formula, symmetry, system, method, workfunction [eV]
hexagonal MgPdAl, "P6_3/mmc, No. 194", (10-13) face, r²SCAN, 3.95
tetragonal SrRuNiSi2, "I-4m2, No. 119", "(100) face, slab thickness = 4.0 Å", GGA-PBEsol, 3.84